First-principles data

| Compound | Space group | Case | Theory | Result |
|---|---|---|---|---|
| triclinic MnSb₄O₁₂ | P1 | - | r2SCAN+U | bulk modulus 126 GPa |
| monoclinic As₂Se₃(010)/monoclinic SrSiO₃(100) interface, coincidence cell 3 | - | - | r2SCAN+rVV10 with HSE06 band edges | valence offset (film less substrate) 1.98 eV; conduction offset (film less substrate) -2.51 eV |
| rhombohedral Pt₂PdRh | R3̄m | - | r2SCAN + SOC | magnetic anisotropy constant 12.1 MJ/m³; magnetic anisotropy energy 4.5 meV per magnetic atom; magnetic anisotropy field 71 T; magnetic hardness parameter 9.17; bound on the energy product 36 kJ/m³; spin magnetisation 0.43 T |
| orthorhombic Ti₅Te | Cmmm | at 16 GPa | GGA-PBEsol | lowest optical phonon at the zone centre (negative if imaginary) -72.09 cm⁻¹ |